Calculations on monoclinic PbFeVO5 [C2/m, no. 12] with PBE+U yield a unit cell volume of 474.9 Å³, a number of formula units Z of 4 and a volume per atom of 14.84 Å³. Calculations on monoclinic Li3FeAl2O6 [C2/m, no. 12] with r2SCAN+U yield a cell volume V of 201.6 Å³, a number of atoms in the cell of 24 and a volume per atom of 8.400 Å³. With PBEsol, we obtain for trigonal Ga3P2As [P3m1, no. 156] a unit cell volume (Z = 1) of 125.7 Å³ and a volume per atom of 20.95 Å³. With r²SCAN, we obtain for VRu5 [Cmmm] a volume of the unit cell of 162.2 Å³ and a number of atoms in the cell of 12. Calculations on hexagonal LaGaAl [P-6m2, no. 187] with r²SCAN yield a unit cell volume of 74.10 Å³ and a number of atoms in the cell of 3. With r²SCAN, we obtain for monoclinic Bi2Mn4O9 [C2/c, no. 15] a conventional cell volume of 730.8 Å³ and a number of atoms in the cell of 60. With r²SCAN, we obtain for Fe4NiAl8 [I-42m] a volume of the conventional unit cell of 679.6 Å³ and a number of atoms in the cell of 52. With SevenNet-l3i5 (machine-learned potential), we obtain for tetragonal PbAl2ZrO6 [I-42m, no. 121] a unit cell volume (20 atoms) of 211.9 Å³.